DFT results

When Sc3GaC (Pm-3m) is calculated with DFT (r2SCAN) (remark: metallic, and in good metals electrons carry most of the heat), the Pugh's ratio B/G is 1.15, the longitudinal wave velocity is 7.59 km/s, the transverse sound velocity is 4.82 km/s, the mean sound velocity vm is 5.30 km/s, the TD is 604 K and the κ_min is 1.4 W m⁻¹ K⁻¹.